Simulation summary

| formula | symmetry | theory | Cp at room temperature (PBEsol) [J/(mol K)] |
|---|---|---|---|
| La3Si6N11 | P4bm | PBEsol, quasi-harmonic to first order, at constant pressure, with the electrons' part, if any | 322 |
| Ni6Al2B | Fm-3m | PBEsol, quasi-harmonic to first order, at constant pressure, with the electrons' part, if any | 198.0 |